When tetragonal RhPt2Cu (space group P4/mmm) is calculated with r2SCAN, the colour CIELAB (L*) is 88, the colour CIELAB (a*) is 0.00, the colour CIELAB (b*) is 2 and the colour CIELAB (C*) is 2.

When orthorhombic Sc7Rh2Te2 (space group Imm2) is calculated with r2SCAN, the colour CIELAB (L*) is 69, the colour CIELAB (a*) is 6, the colour CIELAB (b*) is 1 and the colour CIELAB (C*) is 6.

We ran r2SCAN on ScRhCuIn (space group F-43m) and found that its colour CIELAB (L*) is 70, its colour CIELAB (a*) is 9, its colour CIELAB (b*) is -4 and its colour CIELAB (C*) is 10.

When tetragonal Co2Zr3B2N3 (space group I4/mmm) is calculated with r2SCAN, the colour CIELAB (L*) is 70, the colour CIELAB (a*) is 1, the colour CIELAB (b*) is -3 and the colour CIELAB (C*) is 3.